First-principles data

Task: estimate the r2SCAN+U, scaled to measurement result for ordered Mg0.75Zn0.25O (space group Pm-3m, No. 221).
Answer: energy of Mn²⁺'s emission from r2SCAN+U 1.66 eV

Task: estimate the r2SCAN+U, scaled to measurement result for In2Zn3F8 (space group C2/m, No. 12).
Answer: energy of Mn²⁺'s emission from r2SCAN+U 1.98 eV